DFT results

We ran DFT (PBEsol) on CuAlSe2 in P42/m (+2.25% biaxial strain in the (001) plane) and found that its E(ε) − E(0) is 2.090 meV/atom and its average in-plane stress (tensile positive) is 0.541 GPa.

When monolayer tin diselenide stacked on monolayer In2Se3-oct is calculated with r2SCAN+rVV10, the interlayer binding energy is 12.37 meV/Å², the van der Waals gap is 3.492 Å and the dipole-induced potential step at the interface is -0.041 eV.